DFT results

When Cd2Pb2AsP2Sb [C2] is calculated with PET-OMat-S (machine-learned potential), the unit cell volume (16 atoms) is 495.8 Å³ and the volume per atom is 30.99 Å³.

We ran HSE06+D3(BJ) on In1 S1 Sb1 [C2/m, monoclinic] and found that its unit cell volume is 326.0 Å³, its number of formula units Z is 4 and its volume per atom is 27.16 Å³.

We ran DFT (PBE) on K2La2Ti3O10 [I4/mmm] and found that its cell volume is 459.0 Å³ and its number of atoms in the cell is 34.

When Ir3 La2 Si4 Ta1 [P-4m2, tetragonal] is calculated with r2SCAN meta-GGA, the unit-cell volume is 183.0 Å³ and the number of atoms in the cell is 10.

When K2Hg(CN)4 [Fd-3m] is calculated with AM05, the volume of the conventional unit cell is 2174 Å³, the number of atoms in the cell is 88 and the volume per atom is 24.71 Å³.

When Mo2 Nb2 Ti3 [C2/m, monoclinic] is calculated with r2SCAN meta-GGA, the unit cell volume is 234.0 Å³, the number of formula units Z is 2 and the volume per atom is 16.71 Å³.

We ran PET-OMAD-S (machine-learned potential) on As3 In2 Sb1 [P-6m2, hexagonal] and found that its cell volume V is 140.5 Å³ and its number of formula units Z is 1.

When Bi1 Hg1 Pb1 [P-6m2, hexagonal] is calculated with r2SCAN meta-GGA, the cell volume V is 90.24 Å³ and the number of formula units Z is 1.

We ran PBE0 on As2 Mg2 Na1 Rb1 [P4mm, tetragonal] and found that its volume of the conventional unit cell is 162.7 Å³, its number of atoms in the cell is 6 and its volume per atom is 27.12 Å³.

We ran r2SCAN meta-GGA on B2 F11 Na5 [P3, trigonal] and found that its cell volume V (Z = 1) is 241.7 Å³.

We ran PET-OMAD-S (machine-learned potential) on Be3 Ca1 [P63/mmc, hexagonal] and found that its unit cell volume (Z = 2) is 124.6 Å³.

When N2 Ta1 W1 [P3m1, trigonal] is calculated with DFT (PBEsol), the volume of the unit cell (4 atoms) is 49.02 Å³.

We ran r2SCAN+rVV10 on MgCdCu2O4 [P4mm] and found that its volume of the conventional unit cell (8 atoms) is 101.4 Å³ and its volume per atom is 12.67 Å³.

When In2 S1 Se1 Te1 [Cc, monoclinic] is calculated with PET-OMAD-S+D3(BJ) (machine-learned potential), the cell volume (Z = 4) is 556.2 Å³.

We ran DFT (PBE) on LuNd2Ni3Si6 [Cmmm] and found that its volume of the conventional unit cell is 822.2 Å³ and its number of formula units Z is 4.

We ran r2SCAN meta-GGA on C2 Ti1 Zr1 [Pmmn, orthorhombic] and found that its volume of the unit cell is 93.43 Å³ and its number of formula units Z is 2.

When α-Sr2VO4 [I4/mmm, tetragonal] is calculated with r2SCAN+U, the volume of the conventional unit cell (Z = 2) is 186.9 Å³ and the volume per atom is 13.35 Å³.

We ran rev-vdW-DF2 on ZrTeS2 [Pm] and found that its conventional cell volume is 187.2 Å³ and its number of atoms in the cell is 8.

When B2 C1 Zr2 [R-3m, rhombohedral] is calculated with DFT (PBEsol), the unit cell volume (hexagonal axes) is 167.2 Å³ and the number of formula units Z is 3.

We ran HSE06 hybrid DFT on gadolinium(III) arsenate [I41/a, tetragonal] and found that its volume of the conventional unit cell is 289.6 Å³, its number of formula units Z is 4 and its volume per atom is 12.07 Å³.

We ran DFT (PBEsol) on ferroelectric orthorhombic hafnium(IV) oxide and found that its unit cell volume is 132.2 Å³ and its number of atoms in the cell is 12.

When calcium pyrotantalate [P21, monoclinic] is calculated with r2SCAN meta-GGA, the cell volume (44 atoms) is 562.0 Å³.

We ran DFT (PBEsol) on Zr2HfCN2 [I4/mmm] and found that its conventional cell volume is 143.5 Å³, its number of atoms in the cell is 12 and its volume per atom is 11.96 Å³.

We ran DFT (PBEsol) on Cl6 Na1 Tl2 Y1 [R-3, rhombohedral] and found that its unit cell volume (hexagonal axes, 30 atoms) is 865.8 Å³.

When Ca4 O10 Zr3 [I4/mmm, tetragonal] is calculated with HSE06 hybrid DFT, the unit cell volume (Z = 2) is 477.1 Å³.

We ran DFT (PBEsol) on Cl5 Sb1 Sr4 [Immm, orthorhombic] and found that its volume of the unit cell is 630.4 Å³ and its number of atoms in the cell is 20.

We ran PET-OMat-S+D3(BJ) (machine-learned potential) on S3 Sn1 Zn1 [R-3, rhombohedral] and found that its conventional cell volume (hexagonal axes, Z = 6) is 628.9 Å³.

We ran DFT (PBEsol) on Ge1 Hf2 O16 Si1 Ti4 [Immm, orthorhombic] and found that its volume of the conventional unit cell is 499.3 Å³ and its number of formula units Z is 2.

When Ge1 Pt1 Sr1 [P213, cubic] is calculated with DFT (PBEsol), the volume of the unit cell (12 atoms) is 286.1 Å³.

When O8 Ti1 Zr3 [I-42m, tetragonal] is calculated with DFT-LDA, the cell volume is 252.6 Å³ and the number of formula units Z is 2.

When Al1 Pd1 Y1 [Pnma, orthorhombic] is calculated with r2SCAN meta-GGA, the cell volume V (Z = 4) is 237.7 Å³.

We ran HSE06 hybrid DFT on rubidium graphite [Fddd, orthorhombic] and found that its unit cell volume (Z = 8) is 954.7 Å³ and its volume per atom is 13.26 Å³.